First-principles data

Task: estimate the r2SCAN+SOC result for p-type conduction in Al3GaN4 (space group #31).
Answer: highest power factor over relaxation time (300 K) 12 ×10¹⁰ W/(m K² s), highest power factor over relaxation time (600 K) 35 ×10¹⁰ W/(m K² s) and highest power factor over relaxation time (900 K) 58 ×10¹⁰ W/(m K² s)

Task: estimate the r2SCAN+rVV10 result for CrSF (space group #59).
Answer: volume 15.3 Å³/atom

Task: estimate the HSE06+SOC result for holes in Sr3Sn2O7 (space group I4/mmm).
Answer: Seebeck coefficient at 900 K (doping 1e+18 per cm³) 808 μV/K, Seebeck coefficient at 900 K (doping 1e+19 per cm³) 610 μV/K, Seebeck coefficient at 900 K (doping 1e+20 per cm³) 413 μV/K and Seebeck coefficient at 900 K (doping 1e+21 per cm³) 228 μV/K

Q: What does r2SCAN meta-GGA give for GaTiHfC (space group #164) (remark: metallic, and in good metals electrons carry most of the heat)?
A: The electronic thermal conductivity by Wiedemann Franz at 300 K is 40 W/(m K), the bulk over shear modulus is 1.32, the longitudinal sound speed is 5.90 km/s, the transverse sound speed is 3.62 km/s, the mean sound speed is 4.00 km/s, the Debye temperature is 483 K and the minimum lattice thermal conductivity is 1.2 W/(m K).

Task: estimate the r2SCAN meta-GGA result for La3Ru2Ge7 (space group Cmmm).
Answer: interband ε2 (3 eV) 13 and interband ε2 (5 eV) 10

Task: estimate the DFT-LDA result for ZrBa6Se5O3 (space group #42).
Answer: mean electron effective mass 0.36 m_e

Task: estimate the r2SCAN+rVV10 result for NpNa4O5 (space group #87) (remark: without scattering by spins).
Answer: lattice thermal conductivity along a at 300 K by the Boltzmann equation in r2SCAN 5.58 W/(m K), lattice thermal conductivity along b at 300 K by the Boltzmann equation in r2SCAN 5.58 W/(m K), lattice thermal conductivity along c at 300 K by the Boltzmann equation in r2SCAN 8.81 W/(m K), mean lattice thermal conductivity with one isotope of each element at 300 K by the Boltzmann equation in r2SCAN 6.66 W/(m K) and lattice thermal conductivity in its best direction at 300 K by the Boltzmann equation in r2SCAN 8.81 W/(m K)

Task: estimate the r2SCAN+rVV10 result for amorphous Zr43Ta34Hf23 oxide (remark: a learned potential made the glass; this method failed its lab check; its conductivities tend to be low).
Answer: Allen-Feldman thermal conductivity (100 K) 0.402 W/(m K), Allen-Feldman thermal conductivity (150 K) 0.561 W/(m K), Allen-Feldman thermal conductivity (200 K) 0.680 W/(m K), Allen-Feldman thermal conductivity (250 K) 0.767 W/(m K), Allen-Feldman thermal conductivity (400 K) 0.912 W/(m K) and Allen-Feldman thermal conductivity (500 K) 0.958 W/(m K)